DFT results

r2SCAN+U run on ZnNi17O24Se2 (space group R-3m) (remark: the magnetic order is undecided) finished: total spin moment per formula unit = 6.00 μB